Computed values

LDA predicts that Pd3S [Cmcm] has a total magnetic moment of 0.00 μB per formula unit.
r2SCAN+rVV10 predicts that CsInTe2 [C2/c] has a total magnetic moment of 0.00 μB per formula unit.
r2SCAN predicts that Zn2SiS4 [I-4] has a total magnetic moment per formula unit of 0.00 μB.
r2SCAN+SOC gives MnNi6Al [P4/mmm] a magnetic moment of 6.32 μB per formula unit.
PBEsol predicts that LaBiO2Cl2 [P4mm] has a net moment per formula unit of 0.00 μB.
r2SCAN predicts that Nb2RhB2 [P4/mnc] has a total spin moment of 0.00 μB per formula unit.
r2SCAN predicts that CaNi2Ge2 [I4/mmm] has a total spin moment of 0.00 μB/formula unit.
r2SCAN+rVV10 predicts that BiSbOSeS [P4/nmm] has a total magnetic moment of 0.00 μB per formula unit.
r2SCAN+rVV10 gives InGeBr3 [R3c] a total spin moment of 0.00 μB/formula unit.
PBE+U gives Ba3V2P4O18 [P-1] a magnetic moment of 0.00 μB/formula unit.
r2SCAN gives Ca2ZnAs2 [Cmc21] a total magnetic moment of 0.00 μB/formula unit.
r2SCAN gives W7Co [C2/m] (remark: not the ground state) a magnetic moment per formula unit of 2.23 μB.
r2SCAN gives Ca2Mn2Ge2N [C2/m] a net moment of 0.00 μB/formula unit.
r2SCAN+rVV10 gives CoGaNbS4 [P-3m1] a magnetic moment per formula unit of 0.65 μB.
HSE06 gives GaSe [Pnnm] a magnetic moment per formula unit of 0.00 μB.
r2SCAN gives Ba2Pb2Pa2O11 [Amm2] a total spin moment of 0.00 μB/formula unit.
r2SCAN+rVV10 gives MnZr4Te8 [C2/m] a magnetic moment per formula unit of 0.00 μB.
PBE gives FeCoNi6 [P4/mmm] a magnetic moment per formula unit of 8.51 μB.
r2SCAN predicts that AlSb2O6 [P42/mnm] has a net magnetic moment of 0.00 μB per formula unit.
r2SCAN gives CoNi [Pm-3m] a total magnetic moment of 2.69 μB per formula unit.
r2SCAN+rVV10 gives Cs2NaGdSb2 [Ibam] a magnetic moment per formula unit of 0.00 μB.
PBEsol predicts that LaCrO2S [P4/mmm] (remark: not the ground state) has a net magnetic moment of 2.96 μB per formula unit.
r2SCAN predicts that TiCu2Zn [Fm-3m] has a net moment per formula unit of 0.00 μB.
HSE06 predicts that thortveitite-type Zn2P2O7 has a total spin moment of 0.00 μB per formula unit.
r2SCAN+rVV10 predicts that MgSi2Se5 [P21] has a net moment per formula unit of 0.00 μB.
r2SCAN predicts that Zr5Al2B8 [P-3m1] (remark: the magnetic order is undecided) has a net moment of 0.56 μB/formula unit.
r2SCAN predicts that Fe14IrGa [Cmmm] has a total magnetic moment per formula unit of 38.16 μB.
PBEsol+U gives K3Mn2Cl7 [I4/mmm] (remark: other calculations of this phase find no net moment) a magnetic moment of 10.00 μB per formula unit.
r2SCANh predicts that beta-FeSe [P4/nmm] (remark: in its own antiferromagnetic order) has a magnetic moment of 0.00 μB/formula unit.
r2SCAN gives L12 FePd3 [Pm-3m] a magnetic moment of 4.46 μB per formula unit.
HSE06 predicts that ScVCr2O6 [R3] (remark: not the ground state) has a total magnetic moment of 8.0 μB per formula unit.
r2SCAN predicts that FeIr3 [C2/m] has a net magnetic moment of 0.00 μB per formula unit.